First-principles data

| compound | symmetry | case | functional | median speed (heat carriers along the worst direction) [km/s] | median lifetime (heat carriers along the worst direction) [ps] |
|---|---|---|---|---|---|
| hexagonal Pr3WO6Cl3 | P63/m | absolute temperature 600 K | r²SCAN | 1.8 | 5.7 |
| trigonal MnInMoF6 | P-31c | absolute temperature 300 K | r2SCAN+U | 1.0 | 2.3 |